Simulation summary

YScO3 (P63cm) was studied in r²SCAN, where its spontaneous polarisation equals 6.1 μC cm⁻², its switching energy barrier ΔE (upper limit) equals 1.8 meV/atom, its upper limit on the depth of the polar energy well equals 1.8 meV/atom, its ideal polarisation reversal field (upper limit) equals 5.3 MV/cm and its energy difference ΔE (non-polar reference minus polar structure) equals 1.8 meV/atom.

Li6Mg2Ta5Sb5O30 (P1) was studied in r2SCAN, at 0 K, by one route, where its spontaneous polarisation equals 34.5 μC cm⁻².

Aurivillius-phase SrBi2Nb2O9 (Cmc21) was studied in r²SCAN, where its spontaneous polarisation equals 54.5 μC cm⁻², its switching energy barrier ΔE (upper limit) equals 7.6 meV/atom, its upper limit on the depth of the polar energy well equals 7.6 meV/atom, its ideal polarisation reversal field (upper limit) equals 2.5 MV/cm and its energy difference ΔE (non-polar reference minus polar structure) equals 7.6 meV/atom.

Within r2SCAN+U+rVV10, W2OF8 (P1) is found to have a spontaneous polarisation of 0.9 μC cm⁻² and a switching energy barrier ΔE (upper limit) of 0.1 meV/atom.